| Crystal | Space group | Method | Remark | Result |
|---|---|---|---|---|
| zirconium titanium silicide (ZrTiSi₂) | #31 | vdW-DF-C09 | - | unit cell volume 128.8 Å³; number of atoms in the cell 8 |
| intermetallic PtGa | #123 | r2SCAN | - | volume of the unit cell (Z = 1) 29.70 Å³; volume per atom 14.85 Å³ |
| tantalum titanium oxide (TaTiO₄) | #65 | SevenNet-l3i5 (machine-learned potential) | - | unit-cell volume 137.6 Å³; number of atoms in the cell 12; volume per atom 11.47 Å³ |
| intermetallic Mg₃Au₂Ga₃ | #63 | r2SCAN | - | volume of the unit cell 596.8 Å³; number of formula units Z 4 |
| Li₄CrO(PO₄)₂ | #2 | r²SCAN+U | - | unit cell volume 330.2 Å³; number of atoms in the cell 32; volume per atom 10.32 Å³ |
| In2TeS4 | I4/m | HSE06 | - | conventional cell volume 383.0 Å³; number of atoms in the cell 14 |
| Pt₄S₃Se₅ | #156 | optB88-vdW | - | unit-cell volume (12 atoms) 249.6 Å³ |
| intermetallic Ta₃In | #223 | r²SCAN+rVV10 | - | conventional cell volume (8 atoms) 147.3 Å³ |
| MoCuAl | P4/nmm | MACE-MPA-0 (machine-learned potential) | - | unit cell volume (Z = 2) 85.21 Å³ |
| gold copper manganese antimonide (AuCuMn₂Sb₂) | #8 | MACE-MPA-0 (machine-learned potential) | - | volume of the unit cell 249.9 Å³; number of formula units Z 2 |
| intermetallic Ti₄Fe | #87 | PBEsol | - | unit cell volume 148.4 Å³; number of formula units Z 2; volume per atom 14.84 Å³ |
| SnC₂Si₅ | #38 | GFN1-xTB (tight binding) | - | cell volume V 264.7 Å³; number of atoms in the cell 16; volume per atom 16.54 Å³ |
| intermetallic WRuRhAl | #99 | r2SCAN | - | unit cell volume (4 atoms) 55.83 Å³ |
| hafnium titanium selenide (HfTiSe₃) | #2 | r²SCAN+rVV10 | - | unit cell volume 439.2 Å³; number of formula units Z 4 |
| TiGeSi | #43 | PET-OMat-S (machine-learned potential) | - | unit cell volume (Z = 8) 364.1 Å³; volume per atom 15.17 Å³ |
| intermetallic YNiLi | #51 | MACE-MPA-0 (machine-learned potential) | doubtful: it relaxed to a cell whose proportions differ from the given one's by over 8% | volume of the conventional unit cell (6 atoms) 130.1 Å³; volume per atom 21.68 Å³ |